* Hf₃PN₆ (Cmc2₁, orthorhombic): r2SCAN+SOC (remark: The undoped crystal's own electrons and holes change the coefficient by 10 μV/K or more up to 10²¹ per cm³ at 300 K, up to 10²¹ at 600 K and up to 10²¹ at 900 K, and the second set's often at heavier doping and lower temperature too. Those values, of which some even have their sign reversed, hang on the overlap, and on giving electrons and holes the same relaxation time. r2SCAN can close a real gap. HSE06 gives these bands no gap) undoped Seebeck coefficient (c, 300 K) -2 μV/K, undoped Seebeck coefficient (c, 600 K) -5 μV/K, undoped Seebeck coefficient (c, 900 K) -7 μV/K